Crystal; Symmetry; Case; Theory; Result
O3-ScNaO2; #166; free carriers (electrons); r²SCAN + spin-orbit coupling; "Seebeck coefficient α for a doping density of 1e+18/cm³ at 300 K -624 μV/K; Seebeck coefficient α for a doping density of 1e+19/cm³ at 300 K -426 μV/K; Seebeck coefficient α for a doping density of 1e+20/cm³ at 300 K -234 μV/K; Seebeck coefficient α for a doping density of 1e+21/cm³ at 300 K -82 μV/K"
monoclinic SiTeSe; #14; -; optB86b-vdW; "crystal density 4.30 g/cm3; ΔE vs. competing phases 22 meV/atom"
rhombohedral HfP; #160; -; DFT (r2SCAN); "interband ε2 at 0.5 eV 19; interband ε2 at 0.75 eV 42; interband ε2 at 1 eV 45; interband ε2 at 1.25 eV 32; interband ε2 at 1.5 eV 24; interband ε2 at 2 eV 21"
monoclinic Sn4Zr3Sb2; #5; -; DFT (r2SCAN); "Zr 4d PDOS at EF (states/eV/Zr atom) 0.52; Sn 5s PDOS at EF (states/eV/Sn atom) 0.037; Sn 5p PDOS at EF (states/eV/Sn atom) 0.18; Sb 5s PDOS at EF (states/eV/Sb atom) 0.035; Sb 5p PDOS at EF (states/eV/Sb atom) 0.15"
BaSr2LaIn4; I4/mmm; -; hybrid DFT (HSE06); volume 34 Å3/atom
VO(SeO4); C2/c; -; DFT (r2SCAN); "C11 228 GPa; C12 38.7 GPa; C13 91.4 GPa; C22 61.7 GPa; C23 35.7 GPa; C33 248 GPa"
Cu3AuZn3; P-1; -; DFT (r2SCAN); worst-axis resistivity scaling figure of merit ρ0 × λ 12.2 ×10⁻¹⁶ Ω m²
cubic Mg2Sc6CN; #225; -; DFT (r2SCAN); "mean Bader atomic volume of scandium 14.8 Å3; mean Bader atomic volume of magnesium 32.5 Å3; mean Bader atomic volume of carbon 19.8 Å3; mean Bader atomic volume of nitrogen 16.3 Å3"